Calculated properties

YSiF7 (P21) by r2SCAN => B0 73 GPa
Pnnm CaBr₂(110)/Pnma SnSe(100) by r²SCAN+rVV10 => separation work 0.188 J m⁻², shortest interfacial contact distance 3.52 Å, interface dipole -0.128 eV
amorphous B58Si18Y18Zn6 oxide by r²SCAN+rVV10 (remark: a learned potential made the glass) => electronic contribution to the dielectric constant 2.64, static permittivity εs 6.71
BiGaF6 (R-3), (11-20) surface, ending in F over 2 F by r2SCAN => azimuthally averaged tensile surface stress 0.0 N/m